barite-type BaCrO4; PBE+U; cell volume: 385.0 Å³; number of formula units Z: 4